{"compound": "Cs₂HfCl₄Br₂", "space_group": "C2/m, no. 12", "system": "+3% (100) biaxial strain", "method": "SCAN", "theoretical electronic band gap [eV]": 4.1}
{"compound": "TaMo₂C₂", "space_group": "P4/mbm, no. 127", "method": "TM", "theoretical electronic band gap [eV]": 0.0}
{"compound": "FeTa₄Se₈", "space_group": "P6₃/mmc, no. 194", "method": "r2SCAN meta-GGA", "theoretical electronic band gap [eV]": 0.0}
{"compound": "Ga2TiO5", "space_group": "Pnma", "method": "HSE06 hybrid DFT", "theoretical electronic band gap [eV]": 4.3}
{"compound": "BaPd2O4", "space_group": "I41/a", "method": "r2SCAN meta-GGA", "theoretical electronic band gap [eV]": 0.0}
{"compound": "spinel cadmium chromium sulfide", "system": "geometry: r2SCAN", "observed": "optical gap 1.6 eV (spinel, 300 K, approximate)", "method": "PBE0", "theoretical electronic band gap [eV]": 2.7}
{"compound": "Rb₂CuAuC₄", "space_group": "Pmmm, no. 47", "system": "P = 1 GPa", "method": "evGW@r2SCAN", "theoretical electronic band gap [eV]": 3.6}
{"compound": "Co₂Si₃", "system": "slab cut parallel to the (0001) plane, ~9 Å thick", "method": "HSE06 hybrid DFT", "theoretical electronic band gap [eV]": 0.0}
{"compound": "SrTi₂HfO₆", "space_group": "P4/mmm, no. 123", "method": "r2SCAN meta-GGA", "theoretical electronic band gap [eV]": 0.0}
{"compound": "carbon dioxide", "space_group": "P4₂/mnm, no. 136", "system": "P = 0.5 GPa", "method": "revTPSS", "theoretical electronic band gap [eV]": 7.0}
{"compound": "NaGaTe₂", "space_group": "P4̄m2, no. 115", "method": "HSE06 hybrid DFT", "theoretical electronic band gap [eV]": 1.1}
{"compound": "In₃Al₃P₅Bi", "space_group": "Cm, no. 8", "method": "r2SCAN meta-GGA", "theoretical electronic band gap [eV]": 0.7}